SevenNet-0 (machine-learned potential) run on Mg2Ni3N (R-3m) finished: cell volume V (hexagonal axes) = 206.0 Å³, number of atoms in the cell = 18
r2SCAN run on spinel ZnGa2O4 (Fd-3m) finished: cell volume V = 577.4 Å³, number of atoms in the cell = 56
vdW-DF run on rock-salt SrSe finished: conventional cell volume (8 atoms) = 261.5 Å³, volume per atom = 32.69 Å³
r2SCAN run on half-Heusler BiPdY (F-43m, cubic) finished: unit-cell volume (12 atoms) = 298.9 Å³
PET-MAD-S 1.6 (machine-learned potential) run on RuSeTe (Pmn21) finished: unit cell volume (6 atoms) = 124.7 Å³
PBEsol run on NiCu (C2/m) finished: cell volume = 129.6 Å³, number of formula units Z = 6
r²SCAN+rVV10 run on monoclinic YBaBSe4 (P21/m, monoclinic) finished: cell volume V = 349.3 Å³, number of atoms in the cell = 14
PET-OMat-S (machine-learned potential) run on HfNb7N8 (P2/m) finished: unit-cell volume = 178.7 Å³, number of atoms in the cell = 16
rVV10 run on triclinic PbSnCl2I2 (P-1, triclinic) (remark: doubtful: it relaxed to a cell whose proportions differ from the given one's by over 8%) finished: volume of the unit cell (Z = 2) = 426.5 Å³
r²SCAN+rVV10 run on Ti8NiCd3 (P4/mmm) finished: cell volume (Z = 1) = 205.3 Å³
r²SCAN+rVV10 run on diaspore (AlO2H) finished: conventional cell volume (Z = 4) = 116.8 Å³, volume per atom = 7.300 Å³
r2SCAN run on monoclinic YPbF7 (P21, monoclinic) finished: conventional cell volume (Z = 2) = 279.5 Å³
rMS-RPBEl run on V2Zn2C (R-3m) finished: unit-cell volume (hexagonal axes) = 188.8 Å³, number of formula units Z = 3
PBE run on orthorhombic AlGa3P3As (Amm2, orthorhombic) finished: volume of the unit cell (16 atoms) = 344.8 Å³
r²SCAN+rVV10 run on orthorhombic FeOCl·2H2O (Cmc21, orthorhombic) finished: unit-cell volume = 369.7 Å³, number of atoms in the cell = 36
PET-OMAD-S (machine-learned potential) run on orthorhombic Na2K3I5 (Immm, orthorhombic) finished: unit cell volume = 777.5 Å³, number of formula units Z = 2
r2SCAN run on orthorhombic WYB4 (Pbam, orthorhombic) finished: volume of the unit cell (Z = 4) = 254.4 Å³
r2SCAN run on trigonal Co3MnTiGe (P3m1, trigonal) finished: cell volume V = 72.48 Å³, number of formula units Z = 1
PBEsol run on tetragonal Bi2Sr2Ba2S (I4/mmm, tetragonal) finished: cell volume V = 545.1 Å³, number of atoms in the cell = 14
r2SCAN run on hexagonal TaTiS2 (P-6m2, hexagonal) finished: unit cell volume (4 atoms) = 60.20 Å³
MACE-MPA-0 (machine-learned potential) run on face-centered cubic Co finished: cell volume = 43.60 Å³, number of atoms in the cell = 4
r2SCAN run on cubic MoVTa2 (Fm-3m, cubic) finished: cell volume (16 atoms) = 259.5 Å³
r2SCAN run on monoclinic SnLa2Ge (P21/m, monoclinic) finished: unit cell volume = 237.6 Å³, number of formula units Z = 2, volume per atom = 29.70 Å³
PBE+D3(BJ) run on monoclinic AlB5N5As (Cm, monoclinic) finished: unit cell volume (24 atoms) = 294.8 Å³
r2SCAN run on Ce2WN4 (I4/mmm) finished: unit-cell volume (14 atoms) = 191.8 Å³
PBEsol run on rhombohedral PdSrF6 (R-3m, rhombohedral) finished: volume of the unit cell (hexagonal axes, Z = 3) = 313.7 Å³
r²SCAN+rVV10 run on SrAgScTe3 (Cmcm) finished: conventional cell volume = 691.0 Å³, number of formula units Z = 4
vdW-DF-C09 run on orthorhombic NiPtCoFe (Pmm2, orthorhombic) finished: unit cell volume (Z = 1) = 47.93 Å³, volume per atom = 11.98 Å³
HSE06 run on MgHfRuCu (F-43m) finished: cell volume = 255.5 Å³, number of formula units Z = 4
r2SCAN run on tetragonal CuWTi (P4/nmm, tetragonal) finished: cell volume = 87.48 Å³, number of formula units Z = 2, volume per atom = 14.58 Å³
PBEsol run on In2Ga2As3Sb (R3m) finished: volume of the unit cell (hexagonal axes) = 646.1 Å³, number of formula units Z = 3
MACE-MPA-0 (machine-learned potential) run on rhombohedral RuBiO3 (R3c, rhombohedral) finished: unit-cell volume (hexagonal axes, Z = 6) = 383.5 Å³, volume per atom = 12.78 Å³